First-principles data

Formula  Space group  System  Method  Remark  Result
γ-brass Cu9Ga4  -  dilute Mn solute  r²SCAN  it replaces Cu; with a chemical potential of -0.11 eV for the replaced atom  dissolution energy from the elemental solute 0.02 eV
Mo3Al2C  P4132  dilute P solute  r²SCAN  it replaces C; with a chemical potential of -0.12 eV for the replaced atom  dissolution energy from the elemental solute -0.33 eV
NbRuP  Pnma, no. 62  dilute Bi solute  r²SCAN  it replaces P; with a chemical potential of -2.17 eV for the replaced atom  dissolution energy from the elemental solute 2.79 eV
MnP-type nickel monosilicide  -  dilute La solute  r²SCAN  it replaces Si; with a chemical potential of -0.31 eV for the replaced atom  dissolution energy from the elemental solute 2.16 eV
α-titanium  P63/mmc, no. 194  dilute Ru solute  r²SCAN  it replaces Ti  dissolution energy from the elemental solute -0.26 eV; enthalpy of solution at saturation 1.48 eV; volume change ΔV -6.2 Å³ per solute atom; vacancy–solute binding energy at the most strongly binding neighbor site 0.52 eV
SrNiSn3  I4mm, no. 107  dilute Rh solute  r²SCAN  it replaces Ni; with a chemical potential of -0.42 eV for the replaced atom  dissolution energy from the elemental solute -1.23 eV
Ta4N5  I4/m, no. 87  dilute Nb incorporated on the Ta sublattice (Nb_Ta)  r²SCAN  with a chemical potential of -1.7 eV for the replaced atom  dissolution energy from the elemental solute -1.72 eV
WC-type tantalum nitride  -  dilute W solute  r²SCAN  it replaces Ta; with a chemical potential of -1.59 eV for the replaced atom  dissolution energy from the elemental solute 0.27 eV
HfMn6Sn6  P6/mmm, no. 191  dilute Si solute  r²SCAN  it replaces Sn; with a chemical potential of 0.0 eV for the replaced atom  dissolution energy from the elemental solute -0.44 eV
tetragonal tungsten disilicide  I4/mmm, no. 139  dilute Zn solute  r²SCAN  it replaces Si; with a chemical potential of -0.46 eV for the replaced atom  dissolution energy from the elemental solute 0.45 eV
PrPdZn  P-62m  dilute Cr solute  r²SCAN  it replaces Zn; with a chemical potential of -0.44 eV for the replaced atom  dissolution energy from the elemental solute 0.66 eV
dihafnium silicide  I4/mcm, no. 140  dilute Ag solute  r²SCAN  it replaces Si; with a chemical potential of -2.37 eV for the replaced atom  dissolution energy from the elemental solute 0.85 eV
Ti3InN  Pm-3m  dilute O solute on N's site  r²SCAN  with a chemical potential of -4.05 eV for the replaced atom  dissolution energy from the elemental solute -5.34 eV
D024 ZrPd3  P63/mmc, no. 194  dilute Mn solute  r²SCAN  it replaces Zr; with a chemical potential of -2.91 eV for the replaced atom  dissolution energy from the elemental solute -1.81 eV
L10 NiPt  -  dilute Se solute  r²SCAN  it replaces Pt; with a chemical potential of -0.22 eV for the replaced atom  dissolution energy from the elemental solute 0.88 eV
Fe3Ge  Pm-3m, no. 221  dilute Te solute  r²SCAN  it replaces Ge; with a chemical potential of -0.2 eV for the replaced atom  dissolution energy from the elemental solute 1.32 eV